DFT results

- Cs3Ca(AsO4)2 in C2/m, #12: r2SCAN me* (5° from [101]) 1.5 mₑ, electron effective mass along b 16 mₑ, me* (11° from [10−1]) 18 mₑ
- zircon gadolinium orthovanadate, gap: HSE06, wavelength: 220, period: 100, width: 30, height: 150: r2SCAN+U with the gap of HSE06, with independent particles n_film(220 nm) 2.72, imaginary refractive index k of the film at 220 nm 0.89
- skippenite (Bi2TeSe2) in R-3m, #166, F dopant on a Se site, at the defect's most favorable μ limit: r2SCAN+rVV10 with HSE06 band edges (remark: further charges may be stable) defect formation energy at mid-gap 0.57 eV
- Ba3CdSb2O9 in P-3m1, #164: r2SCAN energy above the hull (EAH) 7 meV/atom, cohesive energy per atom 4.80 eV atom⁻¹, density 6.98 g/cm^3, DFT+SOC formation energy -2.275 eV atom⁻¹